{"compound": "ordered Mg0.4Zn0.6Se", "space_group": "I4/mmm", "method": "MACE-MPA-0 (machine-learned potential)", "lowest Γ-point phonon frequency excluding acoustic modes (imaginary reported as negative) [cm⁻¹]": 31.05}
{"compound": "Ni2B", "space_group": "I4/mcm", "system": "at 6 GPa", "method": "HSE", "lowest Γ-point phonon frequency excluding acoustic modes (imaginary reported as negative) [cm⁻¹]": 149.8}
{"compound": "NbAuAg", "space_group": "Cmme", "method": "SevenNet-0 (machine-learned potential)", "remark": "doubtful: it relaxed to a cell whose proportions differ from the given one's by over 8%", "lowest Γ-point phonon frequency excluding acoustic modes (imaginary reported as negative) [cm⁻¹]": 37.70}
{"compound": "In2SnGeSe4", "space_group": "P2/m", "method": "HSE", "lowest Γ-point phonon frequency excluding acoustic modes (imaginary reported as negative) [cm⁻¹]": 16.18}